We ran r2SCAN+rVV10 on ZrTeS₄ [P2/m, monoclinic] and found that its hull distance is 104 meV atom⁻¹, its cohesive energy is 4.32 eV/atom, its mass density is 4.02 g/cc and its formation energy E_f calculated with spin–orbit coupling (SOC) is -0.848 eV/atom.

When Sb₈Se₉S₃ [P1̄, triclinic] is calculated with r2SCAN+rVV10 and r2SCAN, the vibrational frequency with the highest IR intensity is 89 cm^-1, the band strength A of the most intense IR absorption is 2697 km/mol, the total infrared intensity is 11271 km/mol and the largest ω_LO among the polar modes is 320 cm^-1.

We ran MACE-MPA-0 (machine-learned potential) on PdP₂O₆ [Pmna, orthorhombic] and found that its lowest optical-branch frequency at the BZ center (negative for an imaginary mode) is 50.49 cm^-1.

When CaSr₄Se₃S₂ [Cm, monoclinic] is calculated with PBEsol (remark: doubtful), the CBM effective mass is 0.39 m_0.

We ran r2SCAN-L on AgAl [P213] and found that its density of states N(E) averaged over approximately E_F ± 0.2 eV is 0.214 states/eV per atom.

We ran r2SCAN shifted to the HSE06 gap on YTaPt₂Sn₂ [Pmn2₁, orthorhombic] and found that its computed absorption edge offset above E_g is 0.58 eV, its absorption threshold for vertical transitions at α = 10 μm⁻¹ is 1.97 eV, its linear absorption coefficient (direct transitions, 589 nm) is 28 per μm and its η_max of an ideal 0.5 μm thick solar cell (direct transitions only) is 17.7 %.

We ran PBEsol on BiTe₂ [C2/m, monoclinic] (remark: without LO-TO splitting) and found that its highest phonon wavenumber at q = 0 (without LO–TO splitting) is 135 cm^-1.

We ran HSE06 on the (011̄3) facet of PtP₂O₆F₂ [P3̄, trigonal] (top layer F, then half a layer of O, P, O, O, F, Pt and O, from the bulk band edges) and found that its surface IP is 9.01 eV.

When Ba₆AuP [P3̄1c, trigonal] is calculated with r²SCAN, the average Bader volume per Ba atom is 51.9 Å^3, the average Bader volume per Au atom is 68.3 Å^3 and the average Bader volume per P atom is 46.2 Å^3.

We ran HSE06 on Mn2CoRhZn4 [P4/mmm] (1 + 1 superlattice) (remark: doubtful: it includes the strain energy of another functional's geometry) and found that its E_form is -0.21 eV/atom.

We ran r²SCAN on Pt₂Au₃ [R3̄m, rhombohedral] and found that its E_form is 0.03 eV/atom.

When MoPd4Ag [Pmmm] is calculated with r²SCAN, the modulus of elasticity in shear is 72.7 GPa, the Young modulus is 193 GPa, the Poisson coefficient is 0.33, the mass density is 11.4 g/cc, the incompressibility K is 184 GPa and the universal anisotropic index is 0.85.

When ordered FeSe₀.₅S₁.₅ [Pm, monoclinic] is calculated with r²SCAN, the largest ω_LO among the polar modes is 448 cm^-1.

When Ag₃TiBr₂F₆ [C2/m, monoclinic] is calculated with r²SCAN, the E_form is -2.02 eV/atom.

When In₂Te [P3̄m1, trigonal] is calculated with PBEsol with spin–orbit coupling, the unscreened plasma frequency is 5.1 eV, the rms Fermi velocity √⟨v_F²⟩ is 0.95 ×10⁶ m/s, the N_↑(E_F) + N_↓(E_F) is 0.33 per eV per atom, the electron–phonon coupling constant λ is 0.61, the transport electron-phonon coupling constant is 0.59 and the phonon energy at which the cumulative transport electron-phonon coupling reaches half its total is 7.4 meV.

We ran optB88-vdW on Pb₂CdSnS₄ [R3m, rhombohedral] (using the Pb₂CdSnSe₄ cell parameters) (remark: doubtful: a control may not isolate what it is meant to, or may not be quite as described) and found that its computed lowest direct band-gap energy E_dir is 1.105 eV.

We ran GW (G₀W₀@r2SCAN) on KNaAg₂(NO₃)₂F₂ [Imm2, orthorhombic] and found that its computed bandgap energy is 4.88 eV.

We ran r²SCAN on SrIr2P2 [I4/mmm] (-1.5% uniaxial strain along [110]) and found that its density of states N(E) averaged over approximately E_F ± 0.2 eV is 0.378 states/eV per atom, its E_strained − E_unstrained is 3.920 meV atom⁻¹ and its longitudinal stress in uniaxial tension (+) or compression (−) is -4.648 GPa.

When the Mg(101̄0)/NaO(0001) contact is calculated with r2SCAN+rVV10 with HSE06 band edges (remark: this method failed a lab check: a barrier's change between two metals on one substrate), the n-type Schottky barrier is 1.14 eV and the p-type Schottky barrier is 2.84 eV.

When the (110) facet of GeV₂O₄F₂ [Pnma, orthorhombic] (top layer O, then V, from the bulk band edges) is calculated with r2SCAN+U, the surface electron affinity is 4.02 eV.

When ScIn₂F₆ [P1̄, triclinic] is calculated with r²SCAN, the optical reflectivity R at 450 nm is 25 %, the optical reflectivity R at 550 nm is 37 %, the optical reflectivity R at 633 nm is 37 % and the optical reflectivity R at 650 nm is 37 %.

When Sr₂PdHfO₆ [P2₁/c, monoclinic] is calculated with r2SCAN shifted to the HSE06 gap, the refractive index n_b at 589 nm is 2.40, the refractive index at 589 nm at 51° to the c axis is 2.41 and the real part of the refractive index at 589 nm with the electric field 15° off the a axis is 2.41.

We ran r²SCAN on a self-trapped hole polaron in Ag₂InGaS₄ [I4̄, tetragonal] (remark: no self-trapped carrier was found) and found that its self-trapping energy is 0.00 eV.

When Cs2Fe(SO4)2·6H2O [P21/c] is calculated with r2SCAN+U shifted to the HSE06 gap, the absorption threshold for vertical transitions at α = 1 μm⁻¹ is 6.46 eV, the computed absorption edge offset above E_g is 2.15 eV, the absorption threshold for vertical transitions at α = 10 μm⁻¹ is 8.16 eV, the linear absorption coefficient (direct transitions, 589 nm) is 0.00 per μm and the η_max of an ideal 0.5 μm thick solar cell (direct transitions only) is 0.0 %.

When YAu6In2 [C2/m] is calculated with r²SCAN, the 4d-projected local density of states at the Fermi level per eV per yttrium atom is 0.47, the 5d-projected local density of states at the Fermi level per eV per gold atom is 0.086, the 5s-projected local density of states at the Fermi level per eV per indium atom is 0.17 and the 5p-projected local density of states at the Fermi level per eV per indium atom is 0.31.

When BaHgSe₂ [Pmc2₁, orthorhombic] is calculated with r2SCAN and r2SCAN+rVV10, the electronic dielectric constant is 7.03, the ε_ion is 7.58, the optical refractive index is 2.65, the birefringence δ is 0.046, the sub-gap reflectivity R is 0.205 and the high-frequency polarizability α_∞ is 19.8 Å³ per formula unit.

When Y2MnCrO6 [P21/c] is calculated with HSE06, the max abs(m) in Mn atomic spheres is 3.31 Bohr magnetons and the max abs(m) in Cr atomic spheres is 2.42 Bohr magnetons.

We ran r²SCAN on SrTl₂ [P6₃/mmc, hexagonal] (remark: metallic, and in good metals electrons carry most of the heat) and found that its bulk-to-shear modulus ratio is 1.61, its longitudinal sound velocity is 2.66 km s⁻¹, its transverse wave speed c_T is 1.55 km s⁻¹, its v_m is 1.72 km s⁻¹, its Debye temperature θ_D is 162 K and its lower limit of lattice thermal conductivity is 0.32 W m-1 K-1.

When the (310) surface of La2CrO6 [C2/c] (ending in O over 4 O) is calculated with r²SCAN, the outward relaxation of surface O atoms relative to the slab center is -0.15 Å.

We ran r2SCAN+rVV10 on RbGaC₉Te₂ [P2₁/c, monoclinic] and found that its mass density is 3.50 g/cc, its energy above the convex hull of competing phases is 42 meV atom⁻¹, its cohesive energy is 6.24 eV/atom and its D(E_F) is 0.01 per eV per atom.

We ran r²SCAN on the (111̄) facet of Hf₁₂O₂₃ [C2, monoclinic] and found that its surface formation energy is 1.31 J m⁻².

When ScZr2Ru4Al [R-3m] is calculated with r²SCAN, the CIELAB lightness is 74, the CIELAB a* (+ red, − green) is -3, the b* coordinate in CIELAB colour space is 0.00 and the chroma C* is 3.